Simulation summary

Calculations on Ta(110) on ThO2(111) (fluorite structure) with r²SCAN+rVV10 with HSE06 band edges yield a Φ_Bn of 1.73 eV.

Calculations on Fe4Ni2AlGa (P-4m2) (1 + 1 superlattice) with DFT-LDA yield a net magnetic moment μ of 1.15 μB per atom.

Calculations on Cu solute in Ag at 850 K with r²SCAN yield a Gibbs energy of GB segregation of -0.218 eV, a minimum segregation energy of -0.310 eV and a volume change per solute atom of -5.38 Å3.

Calculations on WSi2O6 (C2/c) with r²SCAN+U yield an average volume per atom of 12.3 Å3/atom.